Computed values

Y₂GaAs (Cmcm) | r2SCAN | partial DOS of Y 4d states at EF per eV and Y atom 0.60 | partial DOS of Ga 4s states at EF per eV and Ga atom 0.012 | partial DOS of Ga 4p states at EF per eV and Ga atom 0.21 | partial DOS of As 4s states at EF per eV and As atom 0.001 | partial DOS of As 4p states at EF per eV and As atom 0.049
Li2CuBi (Cmcm) | r2SCAN | lowest Γ-point phonon frequency excluding acoustic modes (imaginary reported as negative) 42.48 cm-1
La₄SnSbN (Cmcm), recoil-free γ-ray resonance absorption by tin-119 | r2SCAN+rVV10 | chemical isomer shift of tin relative to SnO₂ or CaSnO₃ 1.84 mm/s | QS(Sn) 0.29 mm/s | Vzz at the Sn nucleus -3.04 ×10²¹ V/m² | tin electric field gradient (EFG) asymmetry parameter 0.94
TiMoSi₂C₄ (P3m1) | RPA@r2SCAN | heat of formation 0.13 eV atom⁻¹
Sr₃Cu₂Sc₂O₅S₂ (101) surface (I4/mmm), terminated by a half-occupied layer of Sr, with O beneath | r2SCAN | displacement of surface strontium atoms away from the middle of the slab -0.44 Å
CClF₃ (Cmc2₁), at 8 GPa | r2SCAN+D3(BJ)-ATM | calculated band gap 7.23 eV
hexagonal MoTe₂(0001) with a Bi₂Se₃(0001) overlayer | r2SCAN+rVV10 | work of interfacial separation 0.269 J m-2 | shortest interatomic distance across the interface 3.65 Å | interface dipole potential step ΔV 0.0988 eV
TlAgBiBr₅ (C2/c) | r2SCAN+rVV10 | Bi quadrupolar coupling constant CQ (absolute value) 146 MHz | position of the highest-frequency peak in the bismuth NQR spectrum 22.5 MHz
Y5Zn (P4/mmm) | HISS | calculated band gap 0.00 eV
V6AlGa (P-4m2), -1.5% biaxial strain in the (001) plane | PET-OMat-S (machine-learned potential) | atomic volume 13.6 Å³/atom
orthorhombic AgInS₂, S self-interstitial | HSE06 | E(+1/0) - E_VBM 0.29 eV | E_CBM - E(+1/0) 1.32 eV
Si₇C (P4̄3m) | r2SCAN | volume-normalised absorption cross-section of a small spherical particle in water over 400–700 nm 1.7 μm²/μm³ | volume-normalised absorption cross-section of a small spherical particle in water over 700–1350 nm 0.92 μm²/μm³
AgGa3As2Te2 (P-4m2) | r2SCAN | heat of formation -0.36 eV atom⁻¹
Ca2RhZn3 (R-3m) | r2SCAN | imaginary dielectric function ε2 (interband only) at 3 eV 8.0 | imaginary dielectric function ε2 (interband only) at 5 eV 4.2
La₃NiSn₂ (Pnma) | r2SCAN | net spin magnetic moment including spin–orbit interaction 0.95 μB per formula unit
Ga₃SbSTe₅ (R3m) | vdW-DF (remark: doubtful: it includes the strain energy of another functional's geometry) | heat of formation -0.12 eV atom⁻¹